DFT results

O3-nickel dioxide by r2SCAN+rVV10 => unit cell volume (hexagonal axes) 87.33 Å³, number of formula units Z 3
α-gallium germanium telluride by optB88-vdW => unit cell volume (hexagonal axes, Z = 6) 518.0 Å³